Calculations on HgSnSTe (space group P2/m) with r2SCAN yield a cell volume V of 210.0 Å³, a number of atoms in the cell of 8 and a volume per atom of 26.26 Å³.
With r2SCAN, we obtain for CoTcO3 (space group R-3) a conventional cell volume (hexagonal axes) of 315.0 Å³ and a number of atoms in the cell of 30.
With PBEsol, we obtain for SrBi3 (space group Pm-3m) a volume of the conventional unit cell (Z = 1) of 124.2 Å³.
With r2SCAN, we obtain for NaCr5Se8 (space group C2/m) a unit cell volume of 602.0 Å³ and a number of atoms in the cell of 28.
With PBEsol, we obtain for TlAu2PO4 (space group I-42m) a unit-cell volume (16 atoms) of 233.8 Å³.
Calculations on K2CdPb (space group Cmcm) with PET-MAD-S 1.6 (machine-learned potential) yield a conventional cell volume (16 atoms) of 632.8 Å³ and a volume per atom of 39.55 Å³.
With HSE06+D3, we obtain for AgMg2AlS4 (space group Pmn21) a cell volume of 340.3 Å³ and a number of formula units Z of 2.
With LDA, we obtain for ordered Cs1.5Na0.5S (space group P-4m2) a volume of the unit cell of 221.7 Å³ and a number of atoms in the cell of 6.
With vdW-DF2, we obtain for BaHfAs2O8 (space group C2/m) a cell volume of 405.9 Å³, a number of formula units Z of 2 and a volume per atom of 16.91 Å³.
Calculations on Mn2Ir (space group Fd-3m) with MACE-MPA-0 (machine-learned potential) yield a volume of the unit cell (24 atoms) of 298.6 Å³ and a volume per atom of 12.44 Å³.
Calculations on Sr2CaGaN3 (space group P4/mmm) with SOGGA yield a cell volume V (7 atoms) of 124.9 Å³.
Calculations on Pb3HfTi2O9 (space group P4/mmm) with PBEsol yield a unit cell volume (Z = 1) of 190.5 Å³.
With PBEsol, we obtain for ordered AgMgInTe0.5Se2.5 (space group P1) a volume of the unit cell of 335.1 Å³ and a number of atoms in the cell of 12.
Calculations on GaVO4 (space group Cmcm) with r2SCAN+rVV10 yield a unit cell volume of 271.2 Å³, a number of formula units Z of 4 and a volume per atom of 11.30 Å³.
With optB86b-vdW, we obtain for HfTaSe (space group P4/nmm) a volume of the unit cell (Z = 2) of 118.7 Å³ and a volume per atom of 19.79 Å³.
Calculations on alpha-caesium lead iodide with PBEsol yield a unit-cell volume (Z = 1) of 245.4 Å³.
With r2SCAN+rVV10, we obtain for Ba2TeBr2 (space group P-3m1) a conventional cell volume (5 atoms) of 198.6 Å³.
With EAM (force field), we obtain for TiMoCoAl (space group F-43m) a cell volume of 252.1 Å³ and a number of formula units Z of 4.
Calculations on Y2CI2 (space group P-3m1) with r2SCAN+rVV10 yield a unit cell volume (5 atoms) of 134.9 Å³ and a volume per atom of 26.98 Å³.
Calculations on HfZr3Si3Ge (space group Pm) with PET-OMat-S (machine-learned potential) yield a unit cell volume of 143.2 Å³ and a number of formula units Z of 1.
Calculations on IrTeBr (space group P63mc) with r2SCAN+D4 yield a volume of the unit cell of 154.3 Å³ and a number of atoms in the cell of 6.
Calculations on ZnRh2O4 (space group Fd-3m) with r2SCAN yield a cell volume V (Z = 8) of 621.4 Å³ and a volume per atom of 11.10 Å³.
With PBE, we obtain for K2LiYH5 (space group P4/nmm) a cell volume of 273.1 Å³ and a number of atoms in the cell of 18.
With r2SCAN, we obtain for Cu2HfTe2S (space group C2/m) a conventional cell volume (Z = 4) of 570.7 Å³.
With vdW-DF3-opt2, we obtain for Xe (space group Fmmm) a volume of the unit cell (8 atoms) of 501.5 Å³.
With N12, we obtain for Zr4RhCo (space group I422) a conventional cell volume of 223.6 Å³, a number of formula units Z of 2 and a volume per atom of 18.63 Å³.
With r2SCAN, we obtain for Zr2MnB2 (space group P4/mbm) a unit-cell volume (Z = 2) of 134.2 Å³.
With MACE-MPA-0 (machine-learned potential), we obtain for ZnWO4 (space group I41/a) a volume of the conventional unit cell (Z = 4) of 284.4 Å³.
With LDA, we obtain for InScBi (space group P4/nmm) a unit cell volume (6 atoms) of 150.9 Å³.
Calculations on pyrite-type germanium oxide with PBE yield a conventional cell volume of 108.3 Å³, a number of formula units Z of 4 and a volume per atom of 9.024 Å³.
With LDA, we obtain for RbLaS2 (space group R-3m) a volume of the unit cell (hexagonal axes) of 345.4 Å³ and a number of atoms in the cell of 12.
With r2SCAN+rVV10, we obtain for Ba4HgBi2 (space group I4/mcm) a unit-cell volume of 1184 Å³ and a number of atoms in the cell of 28.